{"compound": "CoTiF6", "space_group": "R-3", "method": "r2SCAN+U", "net magnetic moment [μB per formula unit]": 0.00}
{"compound": "Tl3ScCl6", "space_group": "P2_1/c", "method": "DFT-r2SCAN", "net magnetic moment [μB per formula unit]": 0.00}
{"compound": "HfNb2Co9", "space_group": "R-3m", "method": "DFT-r2SCAN", "net magnetic moment [μB per formula unit]": 13.70}
{"compound": "AgAu2InSb2", "space_group": "Cmcm", "method": "r2SCAN+rVV10", "net magnetic moment [μB per formula unit]": 0.00}